DFT results

CsRbPdCuCl₆ (I4̄m2)
functional: WC
remark: doubtful: it includes the strain energy of another functional's geometry
energy of mixing from Cs2PdCuCl6 and Rb2PdCuCl6 in the I4/mmm structure: 2.413 meV/atom